Ti4In2CN (P-3m1) by DFT (r2SCAN) => cell volume V 117.4 Å³, number of formula units Z 1
Ta2MoWSi8 (C222) by DFT (PBE) => cell volume V 342.6 Å³, number of formula units Z 2, volume per atom 14.28 Å³